DFT results

In2GaGeS3 [P-3m1] was studied in r2SCAN with independent particles and HSE06's gap, where absorption reaches 1 per μm (remark: 0.57 eV above the gap), where its photon energy at which the absorption coefficient reaches 1 μm⁻¹ equals 1.36 eV. CsSb2F7 [C2/c] (gap: HSE06, wavelength: 589, thickness: 500) was studied in r2SCAN with independent particles and HSE06's gap, where absorption reaches 1 per μm (remark: 0.44 eV above the gap), where its photon energy at which the absorption coefficient reaches 1 μm⁻¹ equals 6.09 eV.